Calculated properties

| Formula | Symmetry | Method | Result |
|---|---|---|---|
| AuRh3La2Sb4 | P-4m2 | r²SCAN | density 9.41 g/cm³ |
| V2RbPS10 | Pc | r2SCAN+rVV10 | calculated band gap 1.5 eV |